POF in P41212; DFT (r2SCAN); density: 2.311 g/cm³; mean distance to the nearest neighbour: 1.652 Å; lattice constant a: 5.155 Å; lattice constant c: 7.137 Å; mean distance from the P site to its 6 nearest neighbours: 2.294 Å
glassy As$_{19}$Te$_{8}$S$_{73}$; r2SCAN+rVV10 (remark: a learned potential made the glass); density: 2.900 g/cm³; Young's modulus: 13.189 GPa; mean coordination: 2.220; mean bond length: 2.244 Å; formation energy: 0.031 eV/atom
La2Pt3CuSn4 in P-4m2; DFT (r2SCAN); density: 10.4 g/cm³
Sr$_{2}$P in R$\bar{3}$m, #166; DFT (r2SCAN); density: 2.75 g/cm³; energy above competing phases: 44 meV/atom; cohesive energy: 3.35 eV/atom; states at Fermi level: 0.32 per eV per atom
TlGe2BO6 in I41/a; DFT (r2SCAN); density: 5.43 g/cm³; energy above competing phases: 26 meV/atom; cohesive energy: 5.17 eV/atom
Rb$_{7}$Li$_{5}$Cd$_{3}$Mn$_{2}$Fe$_{2}$Se$_{14}$ in C2, #5; r2SCAN+rVV10; density: 4.39 g/cm³; energy above competing phases: 12 meV/atom; cohesive energy: 3.36 eV/atom
gamma-Ag$_{2}$WO$_{4}$ in Fd$\bar{3}$m, #227; DFT (r2SCAN); density: 7.55 g/cm³; energy above competing phases: 16 meV/atom; cohesive energy: 4.98 eV/atom [experimental value: Ag2WO4 (high-temperature, Pnn2): density 7.88 g/cm³]
amorphous B65La23Si12 oxynitride with 10% N; r2SCAN+rVV10 (remark: a learned potential made the glass); density: 3.575 g/cm³; Young's modulus: 63.591 GPa; mean coordination of the cations: 4.276; mean bond length: 1.909 Å; formation energy: -2.734 eV/atom
glassy (ZrO$_{2}$)$_{0.643}$(Y$_{2}$O$_{3}$)$_{0.19}$(HfO$_{2}$)$_{0.167}$; r2SCAN+rVV10 (remark: a learned potential made the glass); density: 6.022 g/cm³; Young's modulus: 135.452 GPa; mean coordination of the cations: 6.533; mean bond length: 2.190 Å; formation energy: -3.742 eV/atom
CsBi2CuSe4 in Cmc21; r2SCAN+rVV10; density: 6.67 g/cm³; energy above competing phases: 24 meV/atom; cohesive energy: 3.23 eV/atom
a-Ti$_{65}$Al$_{17}$P$_{18}$; DFT (r2SCAN) (remark: a learned potential made the glass); density: 4.295 g/cm³; mean coordination: 11.833; mean bond length: 2.829 Å; formation energy: -0.576 eV/atom
Fe2ReAl in P4/mmm; DFT (r2SCAN); density: 10.49 g/cm³; energy above competing phases: 69 meV/atom; cohesive energy: 5.26 eV/atom; states at Fermi level: 0.24 per eV per atom
HfPt$_{2}$Al in Fm$\bar{3}$m, #225; DFT (r2SCAN); density: 14.95 g/cm³; mean distance to the nearest neighbour: 2.780 Å; lattice constant a: 6.420 Å; mean distance from the Hf site to its 8 nearest neighbours: 2.780 Å
glassy Ge$_{35}$Te$_{65}$; a learned potential; density: 5.313 g/cm³; number density: 29.529 atoms/nm³; mean coordination: 2.821
Mn$_{5}$Al$_{2}$Si$_{3}$ in P2$_{1}$, #4; DFT (r2SCAN); density: 5.40 g/cm³; energy above competing phases: 72 meV/atom; cohesive energy: 4.01 eV/atom; states at Fermi level: 0.37 per eV per atom
Ba5AuTa24O66 in C2; DFT (r2SCAN); density: 8.09 g/cm³; energy above competing phases: 24 meV/atom; cohesive energy: 7.18 eV/atom
In3Se4 in R-3m; r2SCAN+rVV10; density: 6.22 g/cm³; energy above competing phases: 11 meV/atom; cohesive energy: 3.34 eV/atom; states at Fermi level: 0.14 per eV per atom
LiLaAg$_{2}$ in R$\bar{3}$m, #166; DFT (r2SCAN); density: 6.438 g/cm³; mean distance to the nearest neighbour: 2.854 Å; lattice constant a: 4.648 Å; lattice constant c: 14.96 Å; mean distance from the Li site to its 6 nearest neighbours: 2.760 Å
PbHgS in P2$_{1}$/m, #11; r2SCAN+rVV10; density: 8.44 g/cm³; energy above competing phases: 149 meV/atom; cohesive energy: 2.58 eV/atom
SmAs2O4Br in P4/mmm; DFT (PBEsol); density: 6.358 g/cm³; mean distance to the nearest neighbour: 2.227 Å; lattice constant a: 3.652 Å; lattice constant c: 8.697 Å; mean distance from the As site to its 4 nearest neighbours: 2.036 Å
NbPt$_{3}$Si in Cmcm, #63; DFT (r2SCAN); density: 15.32 g/cm³; energy above competing phases: 179 meV/atom; cohesive energy: 6.24 eV/atom; states at Fermi level: 0.48 per eV per atom
Fe3CrMo2O12 in P-1; r2SCAN+U; density: 4.75 g/cm³; energy above competing phases: 58 meV/atom
Na2SrSi4 in I-42m; DFT (r2SCAN); density: 2.28 g/cm³; energy above competing phases: 135 meV/atom; cohesive energy: 3.32 eV/atom
Ag$_{7}$AuSn$_{2}$Sb$_{2}$ in Fmm2, #42; DFT (r2SCAN); density: 9.530 g/cm³; mean distance to the nearest neighbour: 2.839 Å; lattice constant a: 8.525 Å; lattice constant b: 8.554 Å; lattice constant c: 13.70 Å; mean distance from Ag to its 9 nearest neighbours: 2.948 Å
amorphous Zr69W19B7P5; DFT (r2SCAN) (remark: a learned potential made the glass); density: 8.22 g/cm³
Ni2Sc2O5 in P-1; r2SCAN+U; density: 5.25 g/cm³; energy above competing phases: 61 meV/atom
Ti$_{25}$Pd$_{27}$Sn$_{26}$ in R3, #146; DFT (r2SCAN); density: 7.74 g/cm³; energy above competing phases: 39 meV/atom; cohesive energy: 4.60 eV/atom; states at Fermi level: 0.46 per eV per atom
glassy (SiO$_{2}$)$_{0.773}$(La$_{2}$O$_{3}$)$_{0.227}$; a learned potential; density: 3.883 g/cm³; number density: 67.118 atoms/nm³; mean coordination of the cations: 5.149
La2PdPt3Sb4 in P-4m2; DFT (r2SCAN); density: 10.5 g/cm³
Mn$_{3}$SiB in Pm$\bar{3}$m, #221; DFT (r2SCAN); density: 5.26 g/cm³; energy above competing phases: 362 meV/atom; cohesive energy: 4.14 eV/atom; states at Fermi level: 0.48 per eV per atom
Ba$_{2}$Fe$_{3}$O$_{7}$ in R3m, #160; DFT (r2SCAN); density: 4.18 g/cm³; energy above competing phases: 99 meV/atom; cohesive energy: 5.28 eV/atom
Y$_{2}$H$_{2}$TeSe$_{3}$ in Pm, #6; HSE06+D3; density: 4.337 g/cm³; mean distance to the nearest neighbour: 2.185 Å; lattice constant a: 5.874 Å; lattice constant b: 4.198 Å; lattice constant c: 8.454 Å; β of the conventional cell: 91.06 °